Calculated properties

[r2SCAN + SOC] HgC12N6H8Br2 (No. 2), electron carriers (remark: The undoped crystal's own electrons and holes change the coefficient by 10 μV/K or more up to 10¹⁸ per cm³ at 900 K, and the second set's often at heavier doping and lower temperature too. Those values hang on the gap, and on giving electrons and holes the same relaxation time. r2SCAN usually makes a gap too narrow. HSE06 gives these bands a gap of 2.51 eV): Seebeck coefficient at 300 K (doping 1e+18 per cm³) = -659 μV/K, Seebeck coefficient at 300 K (doping 1e+19 per cm³) = -460 μV/K, Seebeck coefficient at 300 K (doping 1e+20 per cm³) = -262 μV/K, Seebeck coefficient at 300 K (doping 1e+21 per cm³) = -72 μV/K
[HSE06 + SOC] MgZrN2 (No. 141), electron carriers: Seebeck coefficient at 300 K (doping 1e+18 per cm³) = -369 μV/K, Seebeck coefficient at 300 K (doping 1e+19 per cm³) = -182 μV/K, Seebeck coefficient at 300 K (doping 1e+20 per cm³) = -53 μV/K
[r2SCAN + SOC] InSnF3 (No. 8), hole transport: Seebeck coefficient at 300 K (doping 1e+18 per cm³) = 479 μV/K, Seebeck coefficient at 300 K (doping 1e+19 per cm³) = 284 μV/K, Seebeck coefficient at 300 K (doping 1e+20 per cm³) = 113 μV/K, Seebeck coefficient at 300 K (doping 1e+21 per cm³) = 30 μV/K
[HSE06 + SOC] ordered CdTe0.5Se0.5 (No. 156), hole transport: Seebeck coefficient at 300 K (doping 1e+18 per cm³) = 393 μV/K, Seebeck coefficient at 300 K (doping 1e+19 per cm³) = 208 μV/K, Seebeck coefficient at 300 K (doping 1e+20 per cm³) = 80 μV/K, Seebeck coefficient at 300 K (doping 1e+21 per cm³) = 25 μV/K
[r2SCAN + SOC] CaGaSn (No. 194), hole transport (remark: The undoped crystal's own electrons and holes change the coefficient by 10 μV/K or more up to 10²⁰ per cm³ at 300 K, up to 10²⁰ at 600 K and up to 10²¹ at 900 K, and the second set's often at heavier doping and lower temperature too. Those values, of which some even have their sign reversed, hang on the overlap, and on giving electrons and holes the same relaxation time. r2SCAN can close a real gap. HSE06 gives these bands no gap): Seebeck coefficient at 300 K (doping 1e+18 per cm³) = -12 μV/K, Seebeck coefficient at 300 K (doping 1e+19 per cm³) = -12 μV/K, Seebeck coefficient at 300 K (doping 1e+21 per cm³) = 11 μV/K
[r2SCAN + SOC] ordered Sr0.8Ca0.2S (No. 139), electron carriers: Seebeck coefficient at 300 K (doping 1e+18 per cm³) = -501 μV/K, Seebeck coefficient at 300 K (doping 1e+19 per cm³) = -305 μV/K, Seebeck coefficient at 300 K (doping 1e+20 per cm³) = -122 μV/K, Seebeck coefficient at 300 K (doping 1e+21 per cm³) = -31 μV/K
[HSE06 + SOC] Ca3C3Se (No. 187), electron carriers: Seebeck coefficient at 300 K (doping 1e+18 per cm³) = -657 μV/K, Seebeck coefficient at 300 K (doping 1e+19 per cm³) = -459 μV/K, Seebeck coefficient at 300 K (doping 1e+20 per cm³) = -266 μV/K, Seebeck coefficient at 300 K (doping 1e+21 per cm³) = -100 μV/K
[HSE06 + SOC] ordered CuIn0.5Ga0.5Te2 (No. 82), electron carriers: Seebeck coefficient at 300 K (doping 1e+18 per cm³) = -203 μV/K, Seebeck coefficient at 300 K (doping 1e+19 per cm³) = -91 μV/K, Seebeck coefficient at 300 K (doping 1e+20 per cm³) = -74 μV/K
[r2SCAN + SOC] molybdenum dinitride (No. 194), hole transport (remark: The undoped crystal's own electrons and holes change the coefficient by 10 μV/K or more up to 10¹⁸ per cm³ at 900 K, and the second set's often at heavier doping and lower temperature too. Those values hang on the gap, and on giving electrons and holes the same relaxation time. r2SCAN usually makes a gap too narrow. HSE06 gives these bands a gap of 1.50 eV): Seebeck coefficient at 300 K (doping 1e+18 per cm³) = 474 μV/K, Seebeck coefficient at 300 K (doping 1e+19 per cm³) = 282 μV/K, Seebeck coefficient at 300 K (doping 1e+20 per cm³) = 130 μV/K, Seebeck coefficient at 300 K (doping 1e+21 per cm³) = 41 μV/K
[r2SCAN + SOC] NaInS2 (No. 166), electron carriers: Seebeck coefficient at 300 K (doping 1e+18 per cm³) = -487 μV/K, Seebeck coefficient at 300 K (doping 1e+19 per cm³) = -291 μV/K, Seebeck coefficient at 300 K (doping 1e+20 per cm³) = -119 μV/K, Seebeck coefficient at 300 K (doping 1e+21 per cm³) = -32 μV/K
[HSE06 + SOC] iodosyl trifluoride (No. 19), electron carriers: Seebeck coefficient at 300 K (doping 1e+18 per cm³) = -470 μV/K, Seebeck coefficient at 300 K (doping 1e+19 per cm³) = -275 μV/K, Seebeck coefficient at 300 K (doping 1e+20 per cm³) = -108 μV/K
[HSE06 + SOC] Sr2ZnO3 (No. 62), hole transport: Seebeck coefficient at 300 K (doping 1e+18 per cm³) = 660 μV/K, Seebeck coefficient at 300 K (doping 1e+19 per cm³) = 462 μV/K, Seebeck coefficient at 300 K (doping 1e+20 per cm³) = 270 μV/K, Seebeck coefficient at 300 K (doping 1e+21 per cm³) = 101 μV/K